{"compound": "PSI3", "space_group": "P21/m", "method": "r²SCAN+D4", "unit cell volume [Å³]": 378.8, "number of atoms in the cell": 10, "volume per atom [Å³]": 37.88}
{"compound": "CaRhSi", "space_group": "No. 129", "method": "GAM", "unit cell volume (Z = 2) [Å³]": 118.0}
{"compound": "LiSrAs", "space_group": "No. 194", "method": "r²SCAN+rVV10", "unit cell volume (6 atoms) [Å³]": 140.8}
{"compound": "LaY2Sn", "space_group": "No. 99", "method": "r²SCAN", "unit cell volume (Z = 1) [Å³]": 123.7}
{"compound": "VPt12Al3", "space_group": "No. 123", "method": "r²SCAN", "unit cell volume (16 atoms) [Å³]": 235.5}
{"compound": "SrLa", "space_group": "No. 147", "method": "r²SCAN", "unit cell volume (Z = 36) [Å³]": 3428}
{"compound": "CuHgF7", "space_group": "No. 2", "method": "r²SCAN", "unit cell volume (Z = 2) [Å³]": 263.7}
{"compound": "Hf2Zr3VN6", "space_group": "C2", "method": "GGA-PBEsol", "unit cell volume [Å³]": 268.5, "number of atoms in the cell": 24, "volume per atom [Å³]": 11.19}
{"compound": "GaSiAsP2", "space_group": "No. 62", "method": "r²SCAN", "unit cell volume (20 atoms) [Å³]": 422.2}
{"compound": "TaReSi4", "space_group": "C2/m", "method": "PET-OMAD-S (machine-learned potential)", "unit cell volume (Z = 2) [Å³]": 162.7}
{"compound": "TiW2NbO8", "space_group": "No. 35", "method": "GGA-PBEsol", "unit cell volume (24 atoms) [Å³]": 265.0}
{"compound": "Tl3TaS4", "space_group": "No. 217", "method": "PET-OMat-S (machine-learned potential)", "unit cell volume (16 atoms) [Å³]": 484.0, "volume per atom [Å³]": 30.25}
{"compound": "TiAuIn2", "space_group": "No. 123", "method": "MACE-MPA-0 (machine-learned potential)", "unit cell volume [Å³]": 78.06, "number of formula units Z": 1}
{"compound": "PdCu2Zn2", "space_group": "No. 166", "method": "PET-OMat-S (machine-learned potential)", "unit cell volume (hexagonal axes) [Å³]": 201.7, "number of atoms in the cell": 15}
{"compound": "CdI", "space_group": "P-3m1", "method": "r²SCAN+rVV10", "unit cell volume (Z = 2) [Å³]": 148.2}
{"compound": "RaBiO2Br", "space_group": "No. 63", "method": "r²SCAN+rVV10", "unit cell volume [Å³]": 479.6, "number of formula units Z": 4, "volume per atom [Å³]": 23.98}